Formula	Space group	Case	Theory	Remark	Result	expt.
wurtzite magnesium telluride	-	-	GW (G0W0@r2SCAN)	-	calculated VBM–CBM gap 4.1 eV	band gap 3.49 eV (β, wurtzite, direct)
Ba4SrGa5Sn	P-6m2	-	r2SCAN	-	mean Bader atomic volume of barium 29.6 Å³; mean Bader atomic volume of strontium 23.6 Å³; mean Bader atomic volume of gallium 26.1 Å³; mean Bader atomic volume of tin 61.5 Å³	-
Si (111) covered by Rh2Si, with Bi segregated at the interface	-	-	r2SCAN with HSE06 band edges	this method failed its lab check	barrier height ΦBn 0.52 eV; barrier height ΦBp 0.60 eV	-
P63/mmc AgAlO2 (10-10)/Fm-3m MgO (100)	-	-	r2SCAN+rVV10	-	ideal work of separation 0.71 J m⁻²; minimum atom–atom distance between film and substrate 2.22 Å; interface dipole (ID) 0.01 eV	-
Cu2AsPO7	Cm	-	r2SCAN and HSE06	-	C46 16.4 GPa	-
HfTiMoPt	P4mm	-	HSE06	doubtful: differences from other cells or methods may come from unequal k-meshes, smearings or other settings; without LO-TO splitting	highest-frequency Γ mode without LO–TO splitting 281 cm-1	-
ordered Ge0.3125Si0.6875	Cm	-	r2SCAN shifted to the HSE06 gap	-	long-wavelength refractive index 3.44; ε_inf 11.9; refractive index at 589 nm 3.98; optical anisotropy Δn in the long-wavelength limit 0.013; birefringence at 589 nm 0.031; direct absorption edge (α = 1 μm⁻¹) 2.41 eV	-
BaSrPd4Ge2	P-6m2	-	r2SCAN	-	average Bader charge of Ba 1.28 e; average Bader charge of Sr 1.42 e; average Bader charge of Pd -0.63 e; average Bader charge of Ge -0.09 e	-
spinel cadmium selenochromite	Fd-3m	-	vdW-DF2	-	E_f -0.6 eV/atom	-
K3Cu3As2	R-3m	-	r2SCAN + spin-orbit coupling	The undoped crystal's own electrons and holes change the coefficient by 10 μV/K or more up to 10¹⁸ per cm³ at 900 K, and the second set's often at heavier doping and lower temperature too. Those values hang on the gap, and on giving electrons and holes the same relaxation time. r2SCAN usually makes a gap too narrow. HSE06 gives these bands a gap of 2.04 eV	intrinsic Seebeck coefficient at 900 K with DOS scattering -770 μV K⁻¹	-
ordered PdSn0.5Ge0.5	Pmc21	-	r2SCAN	-	zz component of the Sn electric-field-gradient tensor in its principal axis system -8.61 ×10²¹ V/m²; (Vxx − Vyy)/Vzz at the Sn site 0.34; zz component of the Ge electric-field-gradient tensor in its principal axis system 8.39 ×10²¹ V/m²; (Vxx − Vyy)/Vzz at the Ge site 0.82; absolute value of the nuclear quadrupole coupling constant of germanium 39.8 MHz; max. NQR freq. (Ge) 6.25 MHz	-
α-calcium difluoride	-	complex of interstitial F and La incorporated on the Ca sublattice	HSE06	-	association energy (La(Ca)^{+} + F(i)^{0} ⇌ (La(Ca)-F(i))^{+}, energy cost of separating the pair) 0.13 eV; association energy (La(Ca)^{+} + F(i)^{-} ⇌ (La(Ca)-F(i))^{0}, energy cost of separating the pair) 0.89 eV	-
monoclinic diarsenic triselenide	-	-	HSE06	-	calculated minimum direct band gap 2.25 eV	As2Se3 (phase not stated): smallest direct gap 2.2 eV (single crystal, optical absorption and photoconduction)
Ba2Cu2ZrS5	C2/m	-	r2SCAN	-	B/G 1.75; longitudinal acoustic velocity 4.65 km s⁻¹; shear wave velocity 2.65 km s⁻¹; average acoustic velocity 2.95 km s⁻¹; θ_Debye 311 K; theoretical minimum κL 0.70 W/(m K)	-
La2CuSbS6	P21/c	-	r2SCAN	-	bulk modulus B0 72 GPa	-
Sr3GaO	Pm-3m	-	r2SCAN+rVV10	-	absolute value of the nuclear quadrupole coupling constant of gallium 14.4 MHz; max. NQR freq. (Ga) 7.22 MHz; zz component of the O electric-field-gradient tensor in its principal axis system -0.76 ×10²¹ V/m²; (Vxx − Vyy)/Vzz at the O site 0.00; absolute value of the nuclear quadrupole coupling constant of oxygen 0.469 MHz; max. NQR freq. (O) 0.141 MHz	-
BaPt2SnBi	P21/m	-	r2SCAN+rVV10	-	mean Bader atomic volume of barium 25.7 Å³; mean Bader atomic volume of platinum 26.1 Å³; mean Bader atomic volume of tin 21.4 Å³; mean Bader atomic volume of bismuth 25.2 Å³	-
MgCd4O5	I-4	-	r2SCAN	-	mean Bader atomic volume of magnesium 5.2 Å³; mean Bader atomic volume of cadmium 17.4 Å³; mean Bader atomic volume of oxygen 15.6 Å³	-
Li2AgVS4	P-42m	-	r2SCAN+rVV10	-	calculated minimum direct band gap 1.68 eV	-
Ti2MoC2	C2/m	-	r2SCAN	-	Mo–C nearest-neighbor distance 2.05 Å; Ti–C nearest-neighbor distance 2.05 Å	-
Ti4CoPd	Cmmm	-	PBEsol	-	bulk modulus B0 159 GPa	-
NiZnGa	Pmmm	-	r2SCAN	-	optical absorption per unit volume of a small spherical particle in water between 400 and 700 nm 21 μm²/μm³; optical absorption per unit volume of a small spherical particle in water between 700 and 1350 nm 7.1 μm²/μm³	-
NaTlN	C2/m	-	r2SCAN	-	total DOS at the Fermi energy calculated with SOC 0.35 per eV per atom	-
AgCuIn2Te4	I-4	at p = 4 GPa	PBE0	-	lowest zone-center optical phonon frequency (negative if imaginary) 32.62 cm-1	-